Calculated properties

BaSr2Fe2PbO9 [P-3m1, trigonal]
functional: TM
remark: doubtful: it includes the strain energy of another functional's geometry
energy of mixing from Ba3Fe2PbO9 and Sr3Fe2PbO9 in the P-3m1 structure: 7.557 meV/atom